First-principles data

With DFT-PBEsol, we obtain for GaScN₂ [P3m1] ((0001) in-plane biaxial strain of -3%) an elastic constant C33 of 267.6 GPa, an elastic constant C44 of 34.07 GPa, an energy relative to the unstrained cell of 18.83 meV/atom, a mean in-plane stress, positive in tension of -8.201 GPa, a Poisson's ratio (Hill average) of 0.363 and a longitudinal speed of sound in a polycrystal of 7.281 km/s.
With DFT-PBEsol, we obtain for WTaZr₂N₂ [P4mm] an elastic constant C33 of 217.1 GPa, an elastic constant C44 of 45.42 GPa, a Poisson's ratio (Hill average) of 0.325, a longitudinal speed of sound in a polycrystal of 4.853 km/s, a transverse speed of sound in a polycrystal of 2.469 km/s and an elastic Debye temperature of 338.2 K.
Calculations on NbVC [P3m1] (with the lattice vectors of TaNbC) with DFT-r2SCAN yield an elastic constant C33 of 248.7 GPa, an elastic constant C44 of 51.79 GPa, a Drude plasma energy (mean over directions) of 2.327 eV, a resistivity times mean free path, ρλ (mean over directions) of 29.43 10⁻¹⁶ Ω m², a resistivity times mean free path, ρλ (in the basal plane) of 31.10 10⁻¹⁶ Ω m² and a Poisson's ratio (Hill average) of 0.247.
With DFT-PBEsol, we obtain for anatase-type ZrO2 [I41/amd] an elastic constant C33 of 219.1 GPa, an elastic constant C44 of 18.61 GPa, a Poisson's ratio (Hill average) of 0.402, a longitudinal speed of sound in a polycrystal of 7.005 km/s, a transverse speed of sound in a polycrystal of 2.839 km/s and an elastic Debye temperature of 395.1 K. Experiment gives ZrO2 (phase not stated) a Poisson's ratio of 0.31 (engineering ceramic), a longitudinal speed of sound of 7020 m/s, or 7.02 km/s (ceramic, sample density 5.70 g/cm3) and a transverse speed of sound of 3660 m/s (ceramic, sample density 5.70 g/cm3).
With DFT-PBEsol, we obtain for Ni₂ZrSi₂ [I4/mmm] an elastic constant C33 of 293.8 GPa, an elastic constant C44 of 103.7 GPa, a Poisson's ratio (Hill average) of 0.295, a longitudinal speed of sound in a polycrystal of 6.799 km/s, a transverse speed of sound in a polycrystal of 3.668 km/s and an elastic Debye temperature of 513.0 K.
Calculations on CuAu-ordered Ga₂PAs ((001) in-plane biaxial strain of -2%) with DFT-PBEsol yield an elastic constant C33 of 138.3 GPa, an elastic constant C44 of 60.58 GPa, an energy relative to the unstrained cell of 7.694 meV/atom, a mean in-plane stress, positive in tension of -2.750 GPa, a Poisson's ratio (Hill average) of 0.262 and a longitudinal speed of sound in a polycrystal of 5.535 km/s.
Calculations on Ni3Ti2S2 [R-3m] with DFT-PBEsol yield an elastic constant C33 of 287.2 GPa, an elastic constant C44 of 67.70 GPa, a Poisson's ratio (Hill average) of 0.322, a longitudinal speed of sound in a polycrystal of 6.128 km/s, a transverse speed of sound in a polycrystal of 3.141 km/s and an elastic Debye temperature of 445.2 K.
With DFT-PBEsol, we obtain for GaBAs₂ [P4̄m2] ((001) in-plane biaxial strain of +2.4%) an elastic constant C33 of 156.4 GPa, an elastic constant C44 of 77.68 GPa, an energy relative to the unstrained cell of 10.23 meV/atom, a mean in-plane stress, positive in tension of 3.794 GPa, a Poisson's ratio (Hill average) of 0.200 and a longitudinal speed of sound in a polycrystal of 5.714 km/s.